Simulation summary

Compound	Space group	Method	Remark	Result
UOBr3	C2/m	r2SCAN+rVV10	-	cell volume (Z = 4) 561.8 Å³
Pt4AuCu5	P4/mmm	PBEsol	-	cell volume 134.4 Å³; number of atoms in the cell 10; volume per atom 13.44 Å³
In2AsSb	P-4m2	rSCAN	-	cell volume 126.9 Å³; number of formula units Z 1
Ca2Al2Se5	Ima2	MACE-MPA-0 (machine-learned potential)	-	cell volume 902.1 Å³; number of formula units Z 4
TaSiC2	P3m1	PBEsol	-	cell volume (Z = 5) 243.5 Å³
MgIn3	Pm-3m	HISS+SOC	-	cell volume (Z = 1) 96.88 Å³
KNa3RuO5	C2/m	r2SCAN	-	cell volume 576.8 Å³; number of formula units Z 4
Gd2Mn2I	P63/mmc	PBE	-	cell volume (Z = 2) 241.9 Å³
MnP-type NiSi	Pnma	PBE	-	cell volume (8 atoms) 97.68 Å³
IrPtNiGa	P4/nmm	PBEsol	-	cell volume 106.7 Å³; number of formula units Z 2
NiPtBe2	Fm-3m	r2SCAN	-	cell volume (16 atoms) 161.0 Å³
TaNb3W2C3	P3m1	PBEsol	-	cell volume 119.2 Å³; number of atoms in the cell 9; volume per atom 13.24 Å³
SrMn2P2	I4/mmm	r2SCAN	-	cell volume (Z = 2) 197.6 Å³
Sc4P3Se	Pm-3m	optB86b-vdW	-	cell volume 150.5 Å³; number of formula units Z 1; volume per atom 18.81 Å³
CaCoNiAs2	I-4m2	r2SCAN	-	cell volume 163.4 Å³; number of atoms in the cell 10
Mg3PdCu8	P-4m2	PBEsol	-	cell volume (Z = 1) 161.8 Å³; volume per atom 13.48 Å³
Ca6Au5Zn	Immm	r2SCAN	-	cell volume 564.5 Å³; number of formula units Z 2; volume per atom 23.52 Å³
WMoSe4	P-3m1	GFN1-xTB (tight binding)	doubtful: it relaxed to a cell whose proportions differ from the given one's by over 8%	cell volume 231.9 Å³; number of atoms in the cell 12
Pd3Pt3SiBi2	P-62m	LDA	-	cell volume 153.1 Å³; number of formula units Z 1
Sn9Ge3Si8	C2	PET-MAD-S 1.6+D3(BJ) (machine-learned potential)	-	cell volume 1062 Å³; number of atoms in the cell 40
BiCd2I7	R-3	r2SCAN+rVV10	-	cell volume (hexagonal axes) 1333 Å³; number of formula units Z 3; volume per atom 44.44 Å³
Fr2BaNb2O7	C2/m	r2SCAN	-	cell volume 419.3 Å³; number of atoms in the cell 24
CsLi2(OH)3	P21/m	r2SCAN	-	cell volume 204.1 Å³; number of formula units Z 2; volume per atom 11.34 Å³
Mo2CuAl3	P63/mmc	PBEsol	-	cell volume (12 atoms) 165.8 Å³